r2SCAN with HSE06 band edges gives the Ti self-interstitial in La2Ti2O7 (lanthanum dititanate) in #4 (in the growth that favours it most) (remark: further charges may be stable) a formation energy with Fermi level at valence band top (charge +4) of -13.74 eV, a formation energy with Fermi level at valence band top (charge +3) of -10.14 eV and a formation energy with Fermi level at valence band top (charge +2) of -6.17 eV.
r2SCAN with HSE06 band edges gives a substitutional Te impurity at the Sb site in Cu3Y3Sb4 in #220 (in the growth that favours it most) a formation energy with Fermi level at valence band top (charge +1) of 0.48 eV and a formation energy with Fermi level at valence band top (charge 0) of 1.10 eV.
r2SCAN with HSE06 band edges gives an O-site vacancy in MgZn2As2O8 in #14 (site 4e at 0.28 0.64 0.46, in the growth that favours it most) (remark: further charges may be stable) a formation energy with Fermi level at valence band top (charge +2) of -3.30 eV, a formation energy with Fermi level at valence band top (charge +1) of -0.60 eV and a formation energy with Fermi level at valence band top (charge 0) of 1.06 eV.
r2SCAN with HSE06 band edges predicts that a substitutional Ni impurity at the Ga site in rhombohedral lanthanum gallate in #167 (in the growth that favours it most) (remark: further charges may be stable) has a formation energy with Fermi level at valence band top (charge +3) of -1.73 eV, a formation energy with Fermi level at valence band top (charge +1) of -1.48 eV, a formation energy with Fermi level at valence band top (charge 0) of 0.45 eV, a formation energy with Fermi level at valence band top (charge -1) of 2.48 eV, a formation energy with Fermi level at valence band top (charge -2) of 8.01 eV and a formation energy with Fermi level at valence band top (charge -3) of 12.95 eV.